r²SCAN predicts that Mn2Co2Ir2GaAl (P-4m2) has a principal component of the electric field gradient at the cobalt site of 0.63 ×10²¹ V/m², a Co-site field-gradient asymmetry parameter of 0.89, a Co quadrupolar coupling magnitude of 6.44 MHz, a highest-frequency Co NQR line of 1.26 MHz, a principal component of the electric field gradient at the gallium site of 1.56 ×10²¹ V/m² and a Ga-site field-gradient asymmetry parameter of 0.13.
r²SCAN+U predicts that Sc2VMoO6 (R3) has an E above hull of 32 meV atom⁻¹ and a theoretical density of 4.86 g/cm^3.
r²SCAN gives Ba2Pd4In3Sn (P-4m2) a volume-specific absorption cross-section σ_abs/V of a small sphere in H₂O (400–700 nm) of 35 μm²/μm³ and a volume-specific absorption cross-section σ_abs/V of a small sphere in H₂O (700–1350 nm) of 4.4 μm²/μm³.
r²SCAN gives HgCrTeO6 (C2/c) an E above hull of 12 meV atom⁻¹, an E_coh per atom of 3.86 eV atom⁻¹, a theoretical density of 6.76 g/cm^3 and a ΔEf with SOC of -1.267 eV atom⁻¹.
r²SCAN+rVV10 predicts that CuIn5Se8 (P-42m) (at 300 K) has a 50% thermal conductivity accumulation frequency at 100 nm grain size of 37 cm-1 and a 90% thermal conductivity accumulation frequency at 100 nm grain size of 68 cm-1.
r²SCAN+rVV10 gives C14H12N2O2 (Pc) a shear modulus G of 4.1 GPa, a Young modulus of 11.1 GPa, a Poisson ratio of 0.34, a theoretical density of 1.42 g/cm^3, a bulk modulus of 10.8 GPa and a universal anisotropy index (5G_V/GR + KV/KR − 6) of 9.0.
r²SCAN+SOC gives p-type carriers in BaAu2Se2 (I4_1/amd) a maximum power factor per unit relaxation time (PF/τ) at 300 K of 12 ×10¹⁰ W/(m K² s), a maximum power factor per unit relaxation time (PF/τ) at 600 K of 28 ×10¹⁰ W/(m K² s) and a maximum power factor per unit relaxation time (PF/τ) at 900 K of 39 ×10¹⁰ W/(m K² s).
r²SCAN+D3(BJ) gives a neutral Sn vacancy in PdSnSe4 (C2/m) (36-atom cell, from the pure elements) an energy of formation of 3.34 eV.
r²SCAN gives Ca2GeSe4 (Cmmm) a volume per atom of 27.9 Å^3/atom.
r²SCAN gives SnGe3Se3Te (Pm) (+2.4% biaxial strain in the (001) plane, other dimensions held) an electron effective mass m* of 0.27 m₀.
HSE gives vanadium (V, which isn't a vacancy) on Si's site in 3C-SiC (F-43m) (remark: shallow levels aren't counted) a highest stable charge state of 1 e and a lowest stable q of -1 e.
r²SCAN gives NaPdIO6 (P312) an E above hull of 0.0 meV atom⁻¹, an E_coh per atom of 3.31 eV atom⁻¹, a theoretical density of 5.01 g/cm^3 and a ΔEf with SOC of -0.697 eV atom⁻¹.
r²SCAN predicts that ZrNbB4 (P6/mmm) has a Re εr at 633 nm wavelength of -8.2 and an imaginary part of the dielectric constant at a wavelength of 633 nm of 16.
r²SCAN with HSE06 band edges gives a crystalline RuTi/a-HfSiO4 gate stack, with 4.5 O/nm² at the interface (remark: a learned potential made the glass; doubtful) a p-type Schottky barrier of 4.391 eV.
r²SCAN gives copper(II) pyroarsenate (C2/m) a volumetric elastic modulus of 63 GPa.
HSE gives K4PuO4 (P-1) a computed E_gap of 0.00 eV.
HSEsol predicts that TaNbPd4 (Cmmm) (+2% biaxial strain in the (001) plane, other dimensions held) has a density of states N(E) averaged over approximately EF ± 0.2 eV of 0.353 states/eV per atom, an E(ε) − E(0) of 20.43 meV atom⁻¹ and an average in-plane normal stress (+ tensile, − compressive) of 10.06 GPa.
r²SCAN gives PrMgPt (P-62m) (remark: 4f levels left out) a computed E_gap of 0.00 eV.
GGA-PBEsol predicts that Ti4InO2S (P-6m2) has a frequency of the lowest Γ-point optical mode (negative values denote imaginary frequencies) of 81.43 cm-1, a phonon-limited basal-plane resistivity at 300 K of 62.58 μΩ·cm, a c-axis ρe-ph at 300 K of 123.1 μΩ·cm, an electron-phonon coupling strength λ of 0.971 and an electron MFP at 300 K of 1.686 nm.
r²SCAN predicts that HfTiCAs (P-3m1) has an electron occupation of the 5d subshell per hafnium atom of 3.0, an electron occupation of the 3d subshell per titanium atom of 2.8, an occupied Ti 3d band center relative to the Fermi level of -2.46 eV, an electron occupation of the 2p subshell per carbon atom of 3.4, an occupied C 2p band center relative to the Fermi level of -3.33 eV and an electron occupation of the 4s subshell per arsenic atom of 1.5.
r²SCAN+rVV10 predicts that Ge2N2O (Imm2) has a directionally averaged hole effective mass (harmonic mean) of 1.370 m₀.
BEEF-vdW predicts that a neutral vacancy on the aluminum sublattice (site 2 of 2) in In3AlNP3 (R3m) (48-atom cell, from the pure elements) (remark: doubtful: it includes the strain energy of another functional's geometry) has an energy of formation of 2.79 eV.
r²SCAN+rVV10 predicts that Ti6WO15 (P2_1/m) has a formation energy of -3.16 eV atom⁻¹.
r²SCAN+rVV10 predicts that C13H17BrO5S (P2_1) has an electron DOS effective mass of 6.4 m₀, a conduction-band effective DOS at 300 K of 4e+20 cm^-3, a gap to the next-higher conduction band of 0.25 eV, an effective mass of holes of 11 m₀, a hole DOS effective mass of 7.8 m₀ and an effective valence band density of states (300 K) of 5.5e+20 cm^-3.